First-principles data

The (10-11) surface of PbNb3S6 (P63/mcm) (ending in S over Pb) was studied in r2SCAN, where its electron work function equals 4.50 eV.

Within MACE-MPA-0 (machine-learned potential), monoclinic CuInAg (P2<sub>1</sub>/m, No. 11) is found to have a ΔH<sub>f</sub> of 0.02 eV/atom.

La2MgPt4Sn3 (P-4m2) was studied in r2SCAN, where its intraband plasma frequency equals 3.65 eV, its v<sub>F</sub>,rms equals 4.82 ×10⁵ m/s, its electrical resistivity times electron MFP equals 19.2 ×10⁻¹⁶ Ω m², its minimum unscreened plasma frequency equals 2.33 eV, its highest plasma frequency ω<sub>p</sub> in any direction equals 4.16 eV and its figure of merit ρλ along the optimal transport axis equals 15.0 ×10⁻¹⁶ Ω m².

Within r2SCAN, rhombohedral BaPt(BO<sub>3</sub>)<sub>2</sub> (R-3, No. 148) is found to have a phonon free energy F<sub>ph</sub>(50 K) of 96 meV/atom, a phonon free energy F<sub>ph</sub>(100 K) of 94 meV/atom, a phonon free energy F<sub>ph</sub>(200 K) of 86 meV/atom, a phonon free energy F<sub>ph</sub>(298 K) of 71 meV/atom, a phonon free energy F<sub>ph</sub>(600 K) of -4 meV/atom and a phonon free energy F<sub>ph</sub>(1000 K) of -154 meV/atom.

Within r2SCAN, orthorhombic ScHf<sub>2</sub>Zr<sub>7</sub> (Immm, No. 71) is found to have a ΔH<sub>f</sub> of 0.06 eV/atom.

Within r²SCAN+rVV10, tetragonal ordered PdSe<sub>0.5</sub>S<sub>0.5</sub> (I4/mmm, No. 139) is found to have an average volume per atom of 18.5 Å³ per atom.

Holes in monoclinic InSbS (C2/m, No. 12) was studied in HSE06 with spin–orbit coupling, where its 600 K Seebeck coefficient when doped to 1e+18 carriers per cubic centimeter equals 564 μV K⁻¹, its 600 K Seebeck coefficient when doped to 1e+19 carriers per cubic centimeter equals 367 μV K⁻¹, its 600 K Seebeck coefficient when doped to 1e+20 carriers per cubic centimeter equals 181 μV K⁻¹ and its 600 K Seebeck coefficient when doped to 1e+21 carriers per cubic centimeter equals 59 μV K⁻¹.

tetragonal chromium(II) oxide (P4<sub>2</sub>/mmc, No. 131) (biaxially strained by -0.8% in the (001) plane) was studied in PBEsol, where its ε<sub>zz</sub> (z normal to the (001) plane) equals 0.653 %.